Computed values

compound	space group	functional	rigidity modulus [GPa]	E [GPa]	Poisson's ratio (μ)	crystallographic density D_x [g cm⁻³]	incompressibility K [GPa]	universal elastic anisotropy (A_U)
V6WMo2	Fmmm	r2SCAN meta-GGA	73.8	199	0.35	8.93	225	0.31